Calculated properties

amorphous Si48N47H5 (2.860 g/cm3) was studied in r²SCAN+rVV10 (remark: a learned potential made the glass; this method failed its lab check; its conductivities tend to be low), where its kAF (T = 100 K) equals 0.479 W/(m K), its kAF (T = 150 K) equals 0.757 W/(m K), its kAF (T = 200 K) equals 0.962 W/(m K), its kAF (T = 250 K) equals 1.11 W/(m K), its kAF (T = 400 K) equals 1.37 W/(m K) and its kAF (T = 500 K) equals 1.45 W/(m K).

magnesium vanadium fluoride (MgVF6) in C2/m (+2% (100) biaxial strain, out-of-plane dimension fixed) was studied in r2SCAN, where its largest local magnetic moment (spin contribution) equals 0.836 Bohr magnetons, its ΔE vs. the undeformed cell equals 3.033 meV/atom and its average in-plane normal stress (+ tensile, − compressive) equals 1.731 GPa.

magnesium rhodium silicide (MgRh6Si4) in P-6m2 was studied in r2SCAN (remark: metallic, and in good metals electrons carry most of the heat), where its Wiedemann–Franz electronic thermal conductivity at room temperature equals 29 W/(m K), its Pugh ratio (K/G) equals 2.55, its longitudinal sound velocity equals 6.34 km/s, its transverse sound velocity equals 3.22 km/s, its Debye velocity equals 3.61 km/s, its Debye temperature equals 445 K and its κph,min equals 1.2 W/(m K).

GeIrSe in P21/c was studied in r2SCAN, where its elastic stiffness constant C44 equals 84.9 GPa, its elastic stiffness constant C55 equals 78.8 GPa, its elastic stiffness constant C66 equals 102 GPa, its elastic stiffness constant C15 equals 7.1 GPa, its elastic stiffness constant C25 equals -18.1 GPa and its elastic stiffness constant C35 equals -22.0 GPa.

SrLaIn2 in P21/m was studied in r2SCAN, where its real relative permittivity (n² − k²) at 633 nm equals 0.45 and its ε2 at 633 nm equals 18.

Within r2SCAN, intermetallic HfMo3Mn8 in P3m1 is found to have a maximum spin moment within an atomic sphere of 3.01 Bohr magnetons.

Within r²SCAN+rVV10, chalcopyrite CuInTe2(001) on cubic CuI(100), fit 2 is found to have a d_min across the interface of 2.50 Å.

ruthenium boride (Ru2B3) in P63/mmc was studied in LDA, where its ρ_calc equals 8.59 g/cc, its energy above the lowest-energy combination of other phases equals -33 meV/atom and its D(EF) equals 0.19 per eV per atom. Measurements on it find a density of 8.32 g/cm³ (hexagonal, theoretical density).

Electrons in the conduction band of RuPSe in P21/c was studied in HSE06+SOC, where its S (600 K, doping 1e+18 cm⁻³) equals -650 μV/K, its S (600 K, doping 1e+19 cm⁻³) equals -457 μV/K, its S (600 K, doping 1e+20 cm⁻³) equals -264 μV/K and its S (600 K, doping 1e+21 cm⁻³) equals -107 μV/K.

Within r2SCAN, the (111) surface plane of indium sulfide (In11S16) in P-4m2 is found to have a specific surface energy of 0.35 J/m².

Within r²SCAN shifted to the HSE06 gap, CuZnF5 in P21/c is found to have a threshold energy for direct absorption of 1 per micrometer of 3.52 eV, a calculated onset energy in excess of the band gap Eg of 0.10 eV, a threshold energy for direct absorption of 10 per micrometer of 3.66 eV, a linear absorption coefficient (direct transitions, 589 nm) of 0.00 per μm and a photovoltaic efficiency limit of a 0.5 μm film from direct optical transitions of 1.2 %.

Ba4OSe2S in Imma was studied in r²SCAN+rVV10, where its ∂Eg/∂p equals -50.0 meV/GPa, its calculated band-gap deformation potential dE_g/d ln V equals 2.30 eV, its calculated volume deformation potential of the minimum direct band gap equals 2.30 eV and its bulk modulus equals 46.0 GPa.